DFT results

Formula	Symmetry	Theory	Result
CaIrLa3	C2	r²SCAN	worst-axis ρ_0λ 49.9 ×10⁻¹⁶ Ω m²; current spin polarization 7 %
Sr2NiIn2	C2/m	r²SCAN	worst-axis ρ_0λ 62.8 ×10⁻¹⁶ Ω m²